Computed values

| Compound | Space group | Case | Method | Result |
|---|---|---|---|---|
| SnZn4Au3La2 | P-4m2 | - | r²SCAN | imaginary part of the interband dielectric function at 0.5 eV 80; imaginary part of the interband dielectric function at 0.75 eV 47; imaginary part of the interband dielectric function at 1 eV 30; imaginary part of the interband dielectric function at 1.25 eV 22; imaginary part of the interband dielectric function at 1.5 eV 25; imaginary part of the interband dielectric function at 2 eV 16 |
| GaPd2Sc2 | C2/c | - | r²SCAN | electric field gradient Vzz at Sc -1.68 ×10²¹ V/m²; (Vxx − Vyy)/Vzz at the Sc site 0.92; absolute value of eQV_zz/h at the scandium nucleus 8.96 MHz; position of the highest-frequency peak in the scandium NQR spectrum 1.75 MHz; electric field gradient Vzz at Pd 11.8 ×10²¹ V/m²; (Vxx − Vyy)/Vzz at the Pd site 0.72 |
| SrCaLaBiO6 | Pc | at 300 K | r²SCAN | lattice thermal conductivity 2.4 W/m·K; monoisotopic lattice thermal conductivity 2.4 W/m·K; lattice contribution to the thermal conductivity with 100 nm grains 1.7 W/m·K; thermal diffusivity of the lattice 1.0 mm²/s; CV/V 2.32 MJ/(m³ K); heat-capacity-weighted anharmonic linewidth-to-frequency ratio in percent 3.5 |
| WLiKBr6 | P-31c | - | r2SCAN+U+rVV10 | electric field gradient Vzz at K -0.99 ×10²¹ V/m²; (Vxx − Vyy)/Vzz at the K site 0.00; absolute value of eQV_zz/h at the potassium nucleus 1.44 MHz; position of the highest-frequency peak in the potassium NQR spectrum 0.720 MHz; electric field gradient Vzz at Li 0.00 ×10²¹ V/m²; electric field gradient Vzz at W 29.9 ×10²¹ V/m² |
| Co3Si | P6_3/mmc | -3% uniaxial strain along [1-100] | GGA-PBEsol | mean atomic volume 10 Å^3/atom |
| SrMg2S3 | P-3m1 | interstitial H, in the growth that favours it most | r2SCAN with HSE06 band edges | energy of formation for net charge +1 with the electron chemical potential at the VBM -0.13 eV; energy of formation for net charge 0 with the electron chemical potential at the VBM 2.77 eV; energy of formation for net charge -1 with the electron chemical potential at the VBM 4.04 eV |
| Bi5VTi10 | I422 | - | r²SCAN | shear modulus μ 52.1 GPa; Young's modulus (Y) 132 GPa; Poisson ratio 0.27; ρ 8.41 g cm⁻³; bulk modulus 94.2 GPa; universal elastic anisotropy index 0.40 |
| AcCN2F | P2_1/m | - | r²SCAN | VB1–VB2 splitting 0.06 eV |
| chalcopyrite SnCdAs2 | I-42d | - | r²SCAN | mean atomic volume 28 Å^3/atom |
| Sr4Ta2O9 | P63/m | - | r²SCAN | m* of holes parallel to the (001) plane 5.6 m₀; hole effective mass along the c axis 16 m₀ |
| V4Hf3P4 | Immm | - | r²SCAN | mean Bader atomic volume of hafnium 13.7 Å³; mean Bader atomic volume of vanadium 11.1 Å³; mean Bader atomic volume of phosphorus 19.2 Å³ |
| Cu3Ni5 | R-3m | - | r²SCAN | shear modulus μ 84 GPa; Young's modulus (Y) 220 GPa |
| HgMgSe2 | R3m | - | r2SCAN+rVV10 | n(Hg 5d) per atom summed over filled states 10; Hg 5d-band center vs. VBM (occupied states) -6.37 eV; n(Se 4p) per atom summed over filled states 5.2; Se 4p-band center vs. VBM (occupied states) -2.23 eV |
| Ga2SiSe | I-42d | free carriers (electrons) | HSE06 + SOC | thermopower S with 1e+18 carriers/cm³ at 300 K -462 uV/K; thermopower S with 1e+19 carriers/cm³ at 300 K -272 uV/K; thermopower S with 1e+20 carriers/cm³ at 300 K -123 uV/K; thermopower S with 1e+21 carriers/cm³ at 300 K -46 uV/K |
| PuPt3K2O12 | R-3m | - | r²SCAN | formation energy -1.2 eV atom⁻¹ |
| In4Ag3Sr | P4/mmm | - | r²SCAN | unscreened Drude ħω_p 6.23 eV; minimum unscreened ħω_p over polarizations 4.48 eV; position of the lowest plasmon resonance 9.98 eV; −ε′/ε″ (633 nm) 1.3; solar-weighted absorptance of an optically thick sample 24 %; VLT (10 nm film) 29 % |
| PdCs2Cl4 | P4/mmm | - | r2SCAN+rVV10 | calculated bandgap energy 2.0 eV |
| SnMn2Te4 | Pnma | - | r2SCAN+rVV10 | EF-referenced center of mass of the occupied Te 5s partial DOS -11.46 eV; n(Te 5p) per atom summed over filled states 4.6; EF-referenced center of mass of the occupied Te 5p partial DOS -2.92 eV |
| Sn3K2I8 | C2/m | - | r2SCAN+rVV10 | I 5p-band center vs. VBM (occupied states) -1.86 eV |
| R-Nb2O5 | C2/m | -3% uniaxial strain along [001], other dimensions held | PET-OMat-S (machine-learned potential) | lowest Γ-point phonon frequency excluding acoustic modes (imaginary reported as negative) 84.25 cm⁻¹ |
| GaAlLa2 | Pm | - | MACE-MPA-0 (machine-learned potential) | highest Γ-point phonon frequency of the simulation cell 208.2 cm⁻¹; mixing energy relative to LaGa and LaAl in the Cmcm structure -5.323 meV/atom |
| Pd6BaSb4 | P-6m2 | - | r²SCAN | n(Sb 5p) per atom summed over filled states 3.5; EF-referenced center of mass of the occupied Sb 5p partial DOS -3.77 eV |
| PtIrNiHf | Pmmm | - | r²SCAN | (Vxx − Vyy)/Vzz at the Hf site 0.77; electric field gradient Vzz at Ni -2.13 ×10²¹ V/m²; (Vxx − Vyy)/Vzz at the Ni site 0.24 |
| AlInPd2Ni2Zr2 | P-4m2 | - | r²SCAN | shear modulus μ 38.2 GPa; Young's modulus (Y) 106 GPa; Poisson ratio 0.39; ρ 8.46 g cm⁻³; bulk modulus 157 GPa |
| Zn5PtTi6 | Cmmm | - | r²SCAN | partial DOS of Ti 3d states at EF per eV and Ti atom 0.86; partial DOS of Pt 5d states at EF per eV and Pt atom 0.24; partial DOS of Zn 3d states at EF per eV and Zn atom 0.016 |
| Ga4Cr2Lu | I4/mmm | double counting: fixed, bands: r2scan, kelvin: 600 | r2SCAN+DMFT at 600 K with a fixed double counting | magnetic-ion contribution to the states at the poorer edge of the DMFT gap (0 if there is no gap or a wide band sets it) 0.00 % |
| SnTlK2Br6 | P2_1/c | - | r2SCAN+rVV10 | N(EF) with SOC 0.17 per eV per atom |
| TlCl(110) (Pm-3m)/SrMg2As2(0001) (P-3m1) interface | - | - | r2SCAN+rVV10 | W_sep 0.70 J/m2; shortest nearest-neighbour distance across the interface 2.46 angstrom; interface dipole -0.15 eV |
| Ag9Mg2Sr | R-3m | - | r²SCAN | imaginary part of the interband dielectric function at 3 eV 1.9; imaginary part of the interband dielectric function at 5 eV 3.0 |
| RhPd2Cu9 | P4/mmm | - | r²SCAN | B0 175 GPa |
| Pd2BaP4 | I4/mmm | - | r²SCAN | ρ 5.64 g cm⁻³; E_hull (compound itself excluded from the hull) 21 meV/atom; atomization energy per atom 4.16 eV atom⁻¹; D(EF) 0.24 per eV per atom |
| NbLuO4 | P2/c | (11-1) face, terminated by O over 2 O | r²SCAN | offset of occupied surface levels above the VB edge 0.18 eV; mean in-plane tensile surface stress 2.6 N/m |